Simulation summary

With r²SCAN, we obtain for La3NiIr2Zn3 (space group P-62m, hexagonal) (remark: metallic, and in good metals electrons carry most of the heat) a Pugh ratio (K/G) of 6.86, a longitudinal speed of sound of 3.25 km/s, a speed of sound (transverse waves) of 1.13 km/s, an average acoustic velocity of 1.29 km/s, a Debye temperature T_D of 140 K and a minimum phonon thermal conductivity of 0.41 W m⁻¹ K⁻¹.

Calculations on Ca3Ga3Ge3O14 (space group P321, trigonal) with r²SCAN (remark: metallic, and in good metals electrons carry most of the heat) yield a Pugh ratio (K/G) of 3.01, a longitudinal speed of sound of 6.01 km/s, a speed of sound (transverse waves) of 2.88 km/s, an average acoustic velocity of 3.24 km/s, a Debye temperature T_D of 417 K and a minimum phonon thermal conductivity of 1.2 W m⁻¹ K⁻¹.

With r2SCAN+rVV10, we obtain for C8H14F2O5 (space group P-1, triclinic) a Pugh ratio (K/G) of 2.22, a longitudinal speed of sound of 3.97 km/s, a speed of sound (transverse waves) of 2.10 km/s, an average acoustic velocity of 2.35 km/s, a Debye temperature T_D of 346 K and a minimum phonon thermal conductivity of 1.1 W m⁻¹ K⁻¹.

With r²SCAN, we obtain for orthorhombic perovskite LaGaO3 a Pugh ratio (K/G) of 2.02, a longitudinal speed of sound of 6.43 km/s, a speed of sound (transverse waves) of 3.51 km/s, an average acoustic velocity of 3.92 km/s, a Debye temperature T_D of 512 K and a minimum phonon thermal conductivity of 1.4 W m⁻¹ K⁻¹.

With r²SCAN, we obtain for NiRhAu2 (space group P4mm, tetragonal) (remark: metallic, and in good metals electrons carry most of the heat) a Pugh ratio (K/G) of 3.82, a longitudinal speed of sound of 3.96 km/s, a speed of sound (transverse waves) of 1.75 km/s, an average acoustic velocity of 1.97 km/s, a Debye temperature T_D of 238 K and a minimum phonon thermal conductivity of 0.68 W m⁻¹ K⁻¹.

Calculations on La2RhIr3Sn4 (space group P-4m2, tetragonal) with r²SCAN (remark: metallic, and in good metals electrons carry most of the heat) yield a Pugh ratio (K/G) of 3.69, a longitudinal speed of sound of 4.08 km/s, a speed of sound (transverse waves) of 1.82 km/s, an average acoustic velocity of 2.05 km/s, a Debye temperature T_D of 218 K and a minimum phonon thermal conductivity of 0.55 W m⁻¹ K⁻¹.

With r²SCAN, we obtain for GaTa2V2Se8 (space group Imm2) a Pugh ratio (K/G) of 1.55, a longitudinal speed of sound of 4.06 km/s, a speed of sound (transverse waves) of 2.39 km/s, an average acoustic velocity of 2.65 km/s, a Debye temperature T_D of 282 K and a minimum phonon thermal conductivity of 0.63 W m⁻¹ K⁻¹.

Calculations on CaMgNiF6 (space group P-31c, trigonal) with r2SCAN+U yield a Pugh ratio (K/G) of 2.29, a longitudinal speed of sound of 6.21 km/s, a speed of sound (transverse waves) of 3.26 km/s, an average acoustic velocity of 3.65 km/s, a Debye temperature T_D of 467 K and a minimum phonon thermal conductivity of 1.3 W m⁻¹ K⁻¹.